fcc Ag by LDA => volume of the unit cell 64.01 Å³, number of atoms in the cell 4
tetragonal HfIr in P4/mmm, tetragonal by WC => cell volume (Z = 1) 34.18 Å³, volume per atom 17.09 Å³
Na2AgUSe4 in P2/m by r²SCAN+rVV10 => volume of the conventional unit cell 193.2 Å³, number of atoms in the cell 8
tetragonal HfO<sub>2</sub>PbS in P4/mmm, tetragonal by PBEsol => unit cell volume (5 atoms) 85.60 Å³
Sc2SBr2 in R-3m by rev-vdW-DF2 => unit-cell volume (hexagonal axes) 338.6 Å³, number of atoms in the cell 15, volume per atom 22.57 Å³
ReO3-type O<sub>3</sub>W by PBE => unit cell volume 56.36 Å³, number of formula units Z 1, volume per atom 14.09 Å³
orthorhombic CaCdP<sub>2</sub>Sr in Cmc2<sub>1</sub>, orthorhombic by r2SCAN => unit-cell volume 501.6 Å³, number of atoms in the cell 20, volume per atom 25.08 Å³
HfZrTi2N2 in Cmmm by PET-OMat-S (machine-learned potential) => unit-cell volume 339.0 Å³, number of formula units Z 4, volume per atom 14.13 Å³
monoclinic CoRu<sub>2</sub> in C2/c, monoclinic by optB88-vdW => unit-cell volume 153.4 Å³, number of atoms in the cell 12, volume per atom 12.78 Å³
Janus SSeSn in P3m1, trigonal by LDA => volume of the unit cell (Z = 1) 69.11 Å³
monoclinic NpRb<sub>2</sub>S<sub>6</sub>Tm<sub>2</sub> in C2/m, monoclinic by r²SCAN+rVV10 => unit-cell volume 629.0 Å³, number of formula units Z 2
tetragonal GeSc<sub>5</sub>Te<sub>4</sub> in I4/m, tetragonal by r²SCAN+rVV10 => cell volume (20 atoms) 487.8 Å³
cubic Cu<sub>7</sub>Sn in Fm-3m, cubic by HSE06 => unit cell volume (32 atoms) 424.3 Å³
monoclinic MnMoO<sub>6</sub>Y<sub>2</sub> in P2<sub>1</sub>/c, monoclinic by r²SCAN+U => cell volume 243.8 Å³, number of formula units Z 2
tetragonal FeNi<sub>5</sub>Pd<sub>2</sub> in I4/mmm, tetragonal by PBEsol => cell volume V 186.0 Å³, number of formula units Z 2
CsTaO3 in Pm-3m by r2SCAN => unit-cell volume 69.73 Å³, number of formula units Z 1